DFT results

| Crystal | Space group | Theory | Result |
|---|---|---|---|
| Ge5Sn | I-4m2 | DFT-r2SCAN | atomic volume 25 A^3/atom |
| As2HgSr2 | Cmc2_1 | r2SCAN with spin-orbit coupling | r2SCAN spin splitting at the conduction band minimum 2 meV; αR (CBM, r2SCAN) 0.31 eV Å; fraction of the CBM spin texture along a single axis (r2SCAN) 86 %; r²SCAN-calculated overall uniaxial share of spin polarisation at the conduction band edge 86 %; valley splitting Δv of the valence band edge at the r²SCAN level 0.000 meV |